crystal & space group & theory & remark & result \\
\hline
C10H4Bi2S2 & #14 & HSE06+D3(BJ) & doubtful: the cell isn't fully relaxed & volume of the conventional unit cell (Z = 2) 490.5 Å³; volume per atom 13.63 Å³ \\
Sc4PdGaAl2 & #166 & r²SCAN & - & cell volume V (hexagonal axes, Z = 3) 454.1 Å³ \\
Hg4Te3S & #115 & r2SCAN+rVV10 & - & cell volume 258.3 Å³; number of atoms in the cell 8; volume per atom 32.29 Å³ \\
Hf3Mn3Ge2Si & P-62m & r²SCAN & - & cell volume V 145.7 Å³; number of atoms in the cell 9 \\
Ga5AlN2Sb4 & #5 & r²SCAN & - & volume of the unit cell 510.0 Å³; number of formula units Z 2 \\
LiScO2 & #166 & r²SCAN & - & unit-cell volume (hexagonal axes, 12 atoms) 121.4 Å³ \\
In2GaAlO6 & #146 & SevenNet-l3i5 (machine-learned potential) & - & unit cell volume (hexagonal axes) 336.4 Å³; number of atoms in the cell 30; volume per atom 11.21 Å³ \\
Cd6SeS2Te3 & #157 & PET-OMat-S (machine-learned potential) & - & unit cell volume (Z = 1) 380.3 Å³ \\
W2RuSe4 & #2 & r²SCAN & - & unit cell volume 304.4 Å³; number of atoms in the cell 14; volume per atom 21.75 Å³ \\
Rb2PdSe2 & #71 & r²SCAN & - & volume of the unit cell 296.0 Å³; number of formula units Z 2 \\
Ni3SnBi2 & #194 & r²SCAN & - & volume of the conventional unit cell 245.3 Å³; number of atoms in the cell 12 \\
BaMgCl4 & I41/a & r2SCAN+rVV10 & - & volume of the conventional unit cell 678.0 Å³; number of atoms in the cell 24 \\
zincblende GaAs & #216 & LDA & - & unit cell volume 178.6 Å³; number of formula units Z 4 \\
Sn9Si7 & #156 & r²SCAN & - & unit cell volume (16 atoms) 449.3 Å³ \\
BiSeI & #62 & r2SCAN+D4 & - & volume of the unit cell (Z = 4) 404.0 Å³ \\
Mo5Cu & #12 & GGA-PBEsol & - & volume of the conventional unit cell (12 atoms) 179.2 Å³ \\